Simulation summary

* Ag$_{2}$ScBO$_{4}$ (No. 82): hybrid DFT (HSE06) conventional cell volume 194.6 Å³, number of atoms in the cell 16
* YTiCdSi$_{2}$ (No. 156): PET-OMat-S (machine-learned potential) volume of the unit cell 107.3 Å³, number of atoms in the cell 5
* Mg$_{2}$PCl (No. 160): MACE-MPA-0 (machine-learned potential) unit cell volume (hexagonal axes) 304.8 Å³, number of atoms in the cell 12
* C (No. 227): DFT (r2SCAN) unit cell volume (8 atoms) 45.24 Å³
* Li$_{3}$GeBO$_{5}$ (No. 33): B3LYP unit cell volume (40 atoms) 365.2 Å³
* Sr3Ca3P4 (P3m1): LAK conventional cell volume 298.5 Å³, number of atoms in the cell 10
* La$_{3}$TiO$_{6}$ (No. 36): r2SCAN+U unit cell volume 646.0 Å³, number of atoms in the cell 40, volume per atom 16.15 Å³
* ScNbRhH$_{2}$ (No. 129): DFT (r2SCAN) unit-cell volume 114.2 Å³, number of formula units Z 2